BaSrScSbO6 in R3; r2SCAN; cell volume V (hexagonal axes) 406.6 Å³; number of atoms in the cell 30; volume per atom 13.55 Å³
wolframite-type MgMoO4; r2SCAN; unit cell volume (Z = 2) 130.3 Å³
Ag2HfGeO5 in No. 14; r2SCAN; cell volume 953.3 Å³; number of formula units Z 8; volume per atom 13.24 Å³
Ir3PtGa4 in No. 123; r2SCAN; unit cell volume 113.1 Å³; number of formula units Z 1
Sc5HfZn6 in No. 65; r2SCAN; volume of the unit cell (24 atoms) 439.7 Å³; volume per atom 18.32 Å³
MgZn2O3 in No. 36; PET-OMAD-S+D3(BJ) (machine-learned potential); unit cell volume 278.8 Å³; number of formula units Z 4
MgZr5Ir6 in No. 71; r2SCAN; cell volume (Z = 2) 414.2 Å³; volume per atom 17.26 Å³
Li2S in No. 62; PET-OMat-S (machine-learned potential); conventional cell volume 173.2 Å³; number of formula units Z 4
Na6S2Se in No. 139; PET-OMat-S (machine-learned potential); conventional cell volume (Z = 2) 443.7 Å³; volume per atom 24.65 Å³
GaSnBi in No. 107; r2SCAN+rVV10; unit cell volume (Z = 2) 152.0 Å³
YSe2 in P4/nmm; PET-MAD-S 1.6 (machine-learned potential); conventional cell volume 136.8 Å³; number of formula units Z 2; volume per atom 22.79 Å³
Cd4S2SeTe in Pmmm; PBEsol; cell volume 179.0 Å³; number of formula units Z 1; volume per atom 22.38 Å³
CaNbP in No. 129; r2SCAN; cell volume V (Z = 2) 120.7 Å³
Hg2GeSe4 in C2; PBEsol; volume of the conventional unit cell (14 atoms) 365.5 Å³
Pa2NiIn4Te2 in No. 139; r2SCAN; conventional cell volume (Z = 2) 459.4 Å³
IrCo4Al5 in No. 65; PBEsol; cell volume 235.0 Å³; number of atoms in the cell 20
MgHg2ZnTeS3 in No. 8; HSE06; conventional cell volume 411.0 Å³; number of formula units Z 2; volume per atom 25.69 Å³
alpha-Ga4GeO8 in C2/m; SevenNet-l3i5+D3(BJ) (machine-learned potential); cell volume (26 atoms) 289.0 Å³; volume per atom 11.11 Å³
PdFe3 in Fm-3m; EAM (force field); unit cell volume (16 atoms) 197.6 Å³; volume per atom 12.35 Å³
CaMn3V4O12 in No. 204; r2SCAN; cell volume V (40 atoms) 400.8 Å³
Pd8CuGe2 in No. 71; r2SCAN; cell volume V 326.0 Å³; number of atoms in the cell 22
ordered Na0.5Li0.5CrS2 in No. 74; r2SCAN; cell volume 535.4 Å³; number of atoms in the cell 32; volume per atom 16.73 Å³
HfIrSn in No. 189; PET-OMat-S (machine-learned potential); volume of the unit cell 173.5 Å³; number of atoms in the cell 9
wurtzite CdS; PBE; cell volume (Z = 2) 104.7 Å³